DFT results

| formula | space group | system | theory | remark | result |
|---|---|---|---|---|---|
| magnesium mercury telluride (Mg₃HgTe₄) | No. 215 | H at an interstitial site, at the chemical potential limit most favorable to the defect | r2SCAN+rVV10 with HSE06 band edges | - | midgap formation energy 1.55 eV |
| C22H24O16Sm2 | P-1 | - | HSE | 4f levels left out | calculated monolayer bandgap E_g 5.09 eV |
| Cs₂SnAs₂S₆ | No. 164 | - | r2SCAN+rVV10 | - | V_zz(As) -20.9 ×10²¹ V/m²; (V_xx − V_yy)/V_zz at the As site 0.00; abs(C_Q) for As 157 MHz; highest pure quadrupole resonance frequency of arsenic 78.4 MHz; V_zz(S) -15.8 ×10²¹ V/m²; (V_xx − V_yy)/V_zz at the S site 0.96 |
| NiPd₅Hg₄ intermetallic | No. 123 | double counting: fixed, bands: pbesol, kelvin: 600 | PBEsol+DMFT at 600 K with a fixed double counting, paramagnetic | - | band gap of the paramagnetic state from DMFT 0.0 eV; max. long-lived local moment m_z (DMFT, PM phase) 0.85 Bohr magnetons; max. local √⟨m_z²⟩ (DMFT) 1.07 Bohr magnetons |
| MgCN₂ | No. 166 | vacant N site | r2SCAN with HSE06 band edges | further charges may be stable | luminescence band width at room temperature for capture of a hole by the defect with charge 0 0.90 eV |
| film of YGe on Si (111) | - | - | r²SCAN | - | interfacial energy 0.66 J/m² |
| sodium tin oxide (Na₂Sn₂O₅) | No. 12 | - | GGA-PBEsol | - | calculated minimum direct band gap 1.194 eV |
| rubidium dysprosium sulfide (RbDyS₂) | No. 166 | Dy on the Rb site | r2SCAN+rVV10 with HSE06 band edges | further charges may be stable; 4f levels left out | trap level E_t − E_v (2+/+) 2.69 eV; trap depth E_c − E_t (2+/+) 0.50 eV |
| Ga₂AlBP₄ | No. 38 | uniaxial strain ∥ [010]: -1.5% | LDA | - | total energy per atom referenced to zero strain 2.150 meV/atom; σ (uniaxial, tension positive) -2.581 GPa |
| Ag₃NbSe₂S₂ | No. 35 | vacant Nb site, at the chemical potential limit most favorable to the defect | r2SCAN+rVV10 with HSE06 band edges | - | midgap formation energy 2.31 eV |
| Gd₂(CN₂)₃ | No. 167 | - | r²SCAN | - | per-atom electron population of the occupied Gd(5d) states 1.3; occupied Gd 5d band center relative to the valence band maximum -3.44 eV; per-atom electron population of the occupied Gd(4f) states 7.1; occupied Gd 4f band center relative to the valence band maximum -3.04 eV; per-atom electron population of the occupied C(2p) states 1.9; occupied C 2p band center relative to the valence band maximum -4.36 eV |
| Cs₄Rb₂ZnFeO₅ | No. 8 | - | HSE | - | calculated E_g (direct) 2.50 eV |
| europium iridium silicide (EuIr₂Si₂) | No. 139 | - | r²SCAN | - | bulk modulus B_0 144 GPa |
| lead copper molybdenum oxide (PbCu₂MoO₆) | No. 61 | temperature: 300 | r2SCAN+U | - | relative weight of four-phonon processes in the scattering of heat-conducting phonons at room temperature (r2SCAN+U Boltzmann transport) 15.4 %; r2SCAN+U BTE phonon MFP at 50% thermal conductivity accumulation at room temperature 5.9 nm |
| ScSeS | No. 12 | n-type carriers | r2SCAN + spin-orbit coupling | The undoped crystal's own electrons and holes change the coefficient by 10 μV/K or more up to 10¹⁹ per cm³ at 600 K and up to 10²⁰ at 900 K, and the second set's often at heavier doping and lower temperature too. Those values hang on the gap, and on giving electrons and holes the same relaxation time. r2SCAN usually makes a gap too narrow. HSE06 gives these bands a gap of 0.89 eV | absolute Seebeck coefficient S(T = 600 K) at doping level N = 1e+18 cm⁻³ -79 uV/K; absolute Seebeck coefficient S(T = 600 K) at doping level N = 1e+19 cm⁻³ -321 uV/K; absolute Seebeck coefficient S(T = 600 K) at doping level N = 1e+20 cm⁻³ -196 uV/K; absolute Seebeck coefficient S(T = 600 K) at doping level N = 1e+21 cm⁻³ -65 uV/K |
| AgCu2Ga | P4/mmm | - | LDA | - | electronic density of states near the Fermi level (within about 0.2 eV) 0.277 states/eV per atom; mean magnitude of the group velocity on the Fermi surface 10.94 10⁵ m/s |